First-principles data

Crystal & Space group & Theory & Remark & Result & experimental value \\
\hline
Hf$_{5}$Ni & P4/mmm & r²SCAN & - & density 13.12 g/cm³; mean distance to the nearest neighbour 2.938 Å; lattice constant a 3.156 Å; lattice constant c 12.09 Å; mean distance from the Ni site to its 12 nearest neighbours 2.887 Å & - \\
BaIrAs2 & P21/m & r²SCAN & - & density 8.18 g/cm³; energy above competing phases 82 meV/atom; cohesive energy 4.53 eV/atom; states at Fermi level 0.42 per eV per atom & - \\
rubidium niobate (RbNbO$_{3}$) & P6$_{3}$mc & r²SCAN & - & density 4.97 g/cm³; cohesive energy 5.79 eV/atom & - \\
AsRb$_{2}$S$_{3}$ & C2/m & r²SCAN & - & density 2.74 g/cm³; energy above competing phases 36 meV/atom; cohesive energy 3.12 eV/atom & - \\
amorphous P$_{2}$O$_{5}$-doped SiO$_{2}$ (12.4 mol% P$_{2}$O$_{5}$) & - & r2SCAN+rVV10 & a learned potential made the glass & density 2.33 g/cm³ & - \\
Hf$_{2}$S$_{3}$Se$_{3}$Ti & P3m1 & r2SCAN+D3(BJ) & - & density 5.993 g/cm³; mean distance to the nearest neighbour 2.544 Å; lattice constant a 3.627 Å; lattice constant c 17.95 Å; mean distance from the Hf site to its 6 nearest neighbours 2.590 Å & - \\
Cs3Fe3Ru4O16 & P-43m & r2SCAN+U & - & density 3.94 g/cm³; energy above competing phases 20 meV/atom & - \\
BOs$_{5}$Re$_{4}$ & P-6m2 & LDA & - & density 21.47 g/cm³; energy above competing phases 32 meV/atom; states at Fermi level 0.56 per eV per atom & - \\
copper aluminum dioxide (CuAlO$_{2}$) & P6$_{3}$/mmc & r2SCAN+U & - & density 5.12 g/cm³; energy above competing phases -43 meV/atom & CuAlO2 (delafossite, R-3m): density = 5.06 g/cm³ \\
Ba$_{3}$P$_{14}$ & P2$_{1}$/c & r²SCAN & - & density 3.18 g/cm³; energy above competing phases -19 meV/atom; cohesive energy 3.78 eV/atom & - \\
OSi$_{2}$ & R-3m & r²SCAN & - & density 2.26 g/cm³; energy above competing phases 401 meV/atom; cohesive energy 5.17 eV/atom; states at Fermi level 0.08 per eV per atom & - \\
La3YO6 & P-3m1 & r²SCAN & - & density 6.34 g/cm³; energy above competing phases 36 meV/atom; cohesive energy 6.98 eV/atom & - \\
MgGaAlSe2STe & P1 & HSE06 & - & density 3.919 g/cm³; mean distance to the nearest neighbour 2.391 Å; lattice constant a 5.748 Å; lattice constant b 5.972 Å; lattice constant c 6.707 Å; mean distance from Se to its 3 nearest neighbours 2.477 Å & - \\
Mn4RhAl & Amm2 & r²SCAN & - & density 6.87 g/cm³; energy above competing phases 63 meV/atom; cohesive energy 3.98 eV/atom; states at Fermi level 0.51 per eV per atom & - \\
VZnZr & P4mm & r²SCAN & - & density 6.86 g/cm³; energy above competing phases 31 meV/atom; cohesive energy 4.13 eV/atom; states at Fermi level 0.84 per eV per atom & - \\
Al$_{3}$Co$_{2}$Sr & Cmcm & r²SCAN & - & density 4.54 g/cm³ & - \\
Hf2S3 & C2/m & r²SCAN & - & density 7.61 g/cm³; energy above competing phases 5 meV/atom; cohesive energy 6.08 eV/atom; states at Fermi level 0.40 per eV per atom & - \\
AlBNAs & Pmm2 & r²SCAN & - & density 4.330 g/cm³; mean distance to the nearest neighbour 1.819 Å; lattice constant a 2.730 Å; lattice constant b 3.531 Å; lattice constant c 5.041 Å; mean distance from the As site to its 2 nearest neighbours 2.167 Å & - \\
CsCl-type CaCd & - & r2SCAN+rVV10 & - & density 4.64 g/cm³; energy above competing phases -40 meV/atom; cohesive energy 2.14 eV/atom; states at Fermi level 0.58 per eV per atom & - \\
amorphous SiO$_{2}$-CaO (molar ratio 51:49) & - & r2SCAN+rVV10 & a learned potential made the glass & density 2.83 g/cm³ & - \\
Ge$_{3}$PdY$_{3}$ & Imm2 & r²SCAN & - & density 6.33 g/cm³; energy above competing phases 77 meV/atom; cohesive energy 4.95 eV/atom; states at Fermi level 0.62 per eV per atom & - \\
Fe$_{5}$H$_{30}$Mg$_{6}$Mn$_{3}$V & P1 & r²SCAN & - & density 3.47 g/cm³; energy above competing phases 29 meV/atom & - \\
Cu$_{2}$NSr$_{4}$ & I4/mmm & r²SCAN & - & density 3.973 g/cm³; mean distance to the nearest neighbour 2.738 Å; lattice constant a 5.147 Å; lattice constant c 15.51 Å; mean distance from the Cu site to its 9 nearest neighbours 3.441 Å & - \\
YBi2SbTe6 & P2/m & r2SCAN+rVV10 & - & density 6.69 g/cm³; cohesive energy 3.30 eV/atom & - \\
MoTa$_{2}$Ti & F-43m & r²SCAN & - & density 12.38 g/cm³; energy above competing phases 128 meV/atom; cohesive energy 6.55 eV/atom; states at Fermi level 1.48 per eV per atom & - \\
Bi$_{3}$ScSe$_{6}$ & P2$_{1}$/m & r2SCAN+rVV10 & - & density 6.97 g/cm³; energy above competing phases 85 meV/atom; cohesive energy 3.53 eV/atom & - \\
F$_{6}$In$_{2}$O$_{2}$ & Fmmm & r2SCAN+rVV10 & elastically unstable & density 3.70 g/cm³ & - \\
LiNi5CoO8 & Immm & r2SCAN+U & - & density 5.87 g/cm³; energy above competing phases 54 meV/atom; states at Fermi level 0.17 per eV per atom & - \\
Sc2In2N & R-3m & r2SCAN+rVV10 & - & density 5.90 g/cm³; energy above competing phases 112 meV/atom; cohesive energy 4.79 eV/atom; states at Fermi level 0.57 per eV per atom & - \\
amorphous Hf$_{0.83}$Zr$_{0.17}$O$_{2}$ & - & r2SCAN+rVV10 & a learned potential made the glass & density 8.784 g/cm³; Young's modulus 148.581 GPa; mean coordination of the cations 6.510; mean bond length 2.108 Å; formation energy -3.711 eV/atom & - \\
Sr2NiF6 & P-3 & r2SCAN+U+rVV10 & - & density 5.07 g/cm³; energy above competing phases 5 meV/atom & - \\
MoN$_{4}$TiZn$_{2}$ & R-3m & r²SCAN & - & density 6.52 g/cm³; cohesive energy 4.72 eV/atom; states at Fermi level 0.302 per eV per atom & - \\